Computed values

With r2SCAN, we obtain for CaY3Mn4Si4 in P4mm a magnetic moment of 0.00 μB/atom.
Calculations on rhombohedral K3Na3Nb8O35P5 in No. 155 with r2SCAN yield an other spins edge below the valence band top of 3.17 eV and an other spins edge above the conduction band bottom of 0.10 eV.
With r2SCAN, we obtain for tetragonal As4Nb2Si4TaW in No. 107 (keeping the TaWNb2Si4P4 lattice) a density of states within about 0.4 eV of the Fermi level of 0.235 states/eV per atom, a shear modulus (Hill average) of 137.8 GPa, a Young's modulus (Hill average) of 343.7 GPa, an elastic constant C11 of 454.6 GPa, an elastic constant C12 of 77.39 GPa and an elastic constant C13 of 131.3 GPa.
Calculations on YPd2Pt3 in P6/mmm with r2SCAN yield an absorption of a small sphere in water (400 to 700 nm) of 16 μm²/μm³ and an absorption of a small sphere in water (700 to 1350 nm) of 4.1 μm²/μm³.
With PBEsol, we obtain for monoclinic B4FeMn3 in No. 6 a current weighted mean free path at 300 K of 4.2 nm and a currents spin polarisation towards the majority of -43 %.
With r2SCAN, we obtain for a-Si-B-Zr-O (cation ratio Si:B:Zr = 71:23:6) (remark: a learned potential made the glass) a static dielectric constant of 4.214.
Calculations on tetragonal AlCo2Nb2Sb in No. 122 with r2SCAN yield a powder d of 109 pm/V, a largest d with pump and harmonic polarised alike of 148 pm/V and a Miller ratio of 0.011 pm/V.
Calculations on tetragonal tantalum(IV) oxide (TaO2) in No. 88 with HSE06+SOC yield a undoped Seebeck coefficient with scattering by density of states (600 K) of -889 μV/K and a undoped Seebeck coefficient with scattering by density of states (900 K) of -606 μV/K.
Calculations on palmierite-type Ba3Nb2O8 with HSE06 yield a calculated band gap of 6.14 eV.
Calculations on tetragonal Co2Nb5 in No. 139 with MACE-MPA-0 (machine-learned potential) yield a formation energy of -0.04 eV/atom.
Calculations on trigonal MnO6PbW in No. 149 (up-down-up-down spin configuration) with HSE06 yield a largest spin moment on one atom of 2.950 μB.
Calculations on a-Si38.8B3.8O5.7N51.7 with r2SCAN+rVV10 (remark: a learned potential made the glass) yield a density of 2.970 g/cm³, a Young's modulus of 237.713 GPa, a mean coordination of the cations of 3.938, a mean bond length of 1.716 Å and a formation energy of -1.198 eV/atom.
With r2SCAN with HSE06 band edges, we obtain for interstitial O in RbTiO(PO4) in Pna21 a transition level above valence band (+3/+2) of 0.31 eV, a transition level below conduction band (+3/+2) of 4.47 eV, a transition level below conduction band (+2/+1) of 3.70 eV, a transition level above valence band (+1/0) of 1.64 eV and a transition level below conduction band (+1/0) of 3.15 eV.
Calculations on MnAuO3 in P-1 with PBEsol+DMFT (remark: not the ground state) yield a largest lasting moment of a d shell in the paramagnet of 3.873 μB and a largest instantaneous moment of a d shell of 3.956 μB.
Calculations on orthorhombic AlAuDy in No. 62 with r2SCAN yield a shear modulus of 49.9 GPa, a Young's modulus of 129 GPa, a Poisson ratio of 0.29, a density of 10.4 g/cm³, a hydrostatic bulk modulus of 104 GPa and a universal anisotropy index of 0.26.
With r2SCAN+rVV10, we obtain for orthorhombic Se2SnSr in No. 26 a mean Bader basin volume (Sr) of 19.0 Å³, a mean Bader basin volume (Sn) of 25.1 Å³ and a mean Bader basin volume (Se) of 33.6 Å³.
Calculations on the AlxGa1−xAs (x = 0.875)–AlAs heterointerface (substrate: AlAs(001)) with HSE06+SOC yield an electron barrier from the first layer into the second of -0.0677 eV, a hole barrier from the first layer into the second of 0.0774 eV, a calculated first layer's gap of 1.98 eV and a calculated second layer's gap of 1.99 eV.
Calculations on DyTmO2(CN2) in P3m1 with r2SCAN shifted to the HSE06 gap (remark: 4f levels left out) yield an onset of direct absorption at 1 per μm of 6.05 eV, a calculated onset above band gap of 0.82 eV, an onset of direct absorption at 10 per μm of 6.38 eV, a direct absorption at 589 nm of 0.00 per μm and an efficiency of an ideal solar cell 0.5 μm thick by direct absorption of 0.0 %.
Calculations on tetragonal CuRh2Si in No. 123 with r2SCAN yield a reflectance (450 nm) of 52 %, a reflectance (550 nm) of 52 %, a reflectance (633 nm) of 53 % and a reflectance (650 nm) of 53 %.
With r2SCAN, we obtain for tetragonal AlCoMn2 in No. 99 a quadrupole coupling size (Al) of 1.04 MHz and a highest NQR line (Al) of 0.312 MHz.
Calculations on a missing indium atom in orthorhombic AuCuIn2S4 in No. 42 with r2SCAN with HSE06 band edges yield a unpaired electrons (charge 0) of 1, a unpaired electrons (charge -2) of 1 and a unpaired electrons (charge -3) of 0.00.
With r2SCAN, we obtain for orthorhombic Pd3TaTi2 in No. 65 a nearest neighbours (Ti–Pd) of 2.79 Å, a nearest neighbours (Pd–Pd) of 2.80 Å and a nearest neighbours (Ti–Ta) of 2.80 Å.
Calculations on a neutral missing calcium atom in orthorhombic AsBiCa2O6 in No. 36 (Ca-rich conditions) with r2SCAN yield a formation energy of 9.54 eV.
With r2SCAN, we obtain for SrCaGa2Al2 in P-3m1 a nearest neighbours (Ga–Al) of 2.53 Å, a nearest neighbours (Ca–Ga) of 3.31 Å and a nearest neighbours (Sr–Al) of 3.48 Å.